First-principles data

BaO$_{8}$P$_{2}$Si [C2/m], -2% strain applied along the [010] axis
functional: B3LYP
calculated smallest direct gap: 7.734 eV